{"formula": "BaYSe2F", "sg": "P4/mmm", "xc": "r2SCAN+rVV10", "unit cell volume [Å³]": 134.2, "number of atoms in the cell": 5}
{"formula": "EuCo₂P₂", "sg": "I4/mmm, No. 139", "xc": "DFT (PBEsol)", "volume of the unit cell [Å³]": 140.0, "number of formula units Z": 2}
{"formula": "Lu₂InGaO₆", "sg": "P-6m2, No. 187", "xc": "SevenNet-0 (machine-learned potential)", "unit cell volume [Å³]": 131.2, "number of formula units Z": 1, "volume per atom [Å³]": 13.12}
{"formula": "GaAl₂As₃", "sg": "P3m1, No. 156", "xc": "DFT (PBEsol)", "cell volume [Å³]": 274.2, "number of formula units Z": 2}
{"formula": "GdCuGa₃", "sg": "I4mm, No. 107", "xc": "PET-OMat-S (machine-learned potential)", "cell volume [Å³]": 183.9, "number of formula units Z": 2, "volume per atom [Å³]": 18.39}
{"formula": "CsCuZrS₃", "sg": "Cmcm, No. 63", "xc": "hybrid DFT (HSE06)", "unit cell volume [Å³]": 580.3, "number of formula units Z": 4}
{"formula": "K₂NaAlAs₂", "sg": "Ibam, No. 72", "xc": "DFT (r2SCAN)", "conventional cell volume (24 atoms) [Å³]": 650.9}
{"formula": "ZnTiN₂", "sg": "P3m1, No. 156", "xc": "DFT (r2SCAN)", "unit-cell volume [Å³]": 42.32, "number of atoms in the cell": 4, "volume per atom [Å³]": 10.58}
{"formula": "InAl₃Sb₂As₂", "sg": "P1, No. 1", "xc": "DFT (r2SCAN)", "volume of the unit cell [Å³]": 437.4, "number of formula units Z": 2}
{"formula": "LaHgAl3", "sg": "I4mm", "xc": "rev-vdW-DF2", "volume of the conventional unit cell [Å³]": 217.9, "number of formula units Z": 2}
{"formula": "A15 V₃Ga", "sg": "Pm-3n, No. 223", "xc": "DFT (PBEsol)", "volume of the unit cell [Å³]": 105.3, "number of atoms in the cell": 8}
{"formula": "Ba₂HfReO₆", "sg": "P4/mmm, No. 123", "xc": "DFT (r2SCAN)", "volume of the unit cell (Z = 1) [Å³]": 139.8}
{"formula": "In₆P₅As", "sg": "P3m1, No. 156", "xc": "PBE+D3", "unit-cell volume (12 atoms) [Å³]": 319.5, "volume per atom [Å³]": 26.63}
{"formula": "Co3S4", "sg": "Fd-3m", "xc": "r2SCAN+rVV10", "unit-cell volume (Z = 8) [Å³]": 834.4, "volume per atom [Å³]": 14.90}
{"formula": "RbBiGeO4", "sg": "P21/m", "xc": "DFT (r2SCAN)", "cell volume [Å³]": 264.7, "number of atoms in the cell": 14}
{"formula": "ZnAuF₃", "sg": "Pmn2₁, No. 31", "xc": "DFT (r2SCAN)", "unit cell volume [Å³]": 134.1, "number of formula units Z": 2, "volume per atom [Å³]": 13.41}
{"formula": "Ba₂Mg₄NiPt", "sg": "Pm, No. 6", "xc": "DFT (r2SCAN)", "cell volume (Z = 3) [Å³]": 635.3}
{"formula": "Be₂N", "sg": "R-3m, No. 166", "xc": "r2SCAN+D3", "unit-cell volume (hexagonal axes) [Å³]": 73.53, "number of formula units Z": 3}
{"formula": "naquite (FeSi)", "xc": "optB86b-vdW", "cell volume [Å³]": 87.12, "number of atoms in the cell": 8}
{"formula": "BaAgTiRuO6", "sg": "P4mm", "xc": "DFT (r2SCAN)", "unit-cell volume (10 atoms) [Å³]": 124.4, "volume per atom [Å³]": 12.44}
{"formula": "LaB6", "sg": "Pm-3m", "xc": "DFT (PBE)", "conventional cell volume [Å³]": 72.03, "number of atoms in the cell": 7, "volume per atom [Å³]": 10.29}
{"formula": "GeGaSbTe₄", "sg": "I-4m2, No. 119", "xc": "DFT (PBE)", "unit cell volume [Å³]": 429.7, "number of atoms in the cell": 14}
{"formula": "Ti2WCu", "sg": "Fm-3m", "xc": "DFT (LDA)", "unit cell volume (Z = 4) [Å³]": 227.5, "volume per atom [Å³]": 14.22}
{"formula": "Sn₃ZnO₄", "sg": "Amm2, No. 38", "xc": "SevenNet-0+D3(BJ) (machine-learned potential)", "remark": "doubtful: it relaxed to a cell whose proportions differ from the given one's by over 8%", "cell volume [Å³]": 521.5, "number of formula units Z": 4, "volume per atom [Å³]": 16.30}